Computed values

Within GGA-PBEsol, coloradoite (HgTe) is found to have a unit cell volume (Z = 4) of 276.2 Å³ and a volume per atom of 34.53 Å³.
ZnMgO2 (I4_1/amd) was studied in r²SCAN, where its conventional cell volume equals 151.8 Å³ and its number of formula units Z equals 4.
Within mBEEF, L10 AuFe is found to have a cell volume V of 29.38 Å³ and a number of atoms in the cell of 2.
Sb4O4TeS (Cmmm) was studied in GGA-PBEsol, where its unit-cell volume (Z = 2) equals 341.5 Å³ and its volume per atom equals 17.07 Å³.